DFT results

We ran GW (G0W0 from r2SCAN) on Sr2CoMoO6 in P-1 and found that its calculated minimum direct band gap is 1.51 eV, its calculated band gap in the presence of spin-orbit coupling is 1.21 eV, its Z factor at the valence band edge is 0.59 and its quasiparticle weight at the conduction band minimum is 0.67.

We ran HSE12s on Mg4Au3Sb in I4/mmm and found that its near-Fermi-level density of states (DOS, window half-width ≈ 0.2 eV) is 0.216 states/eV per atom.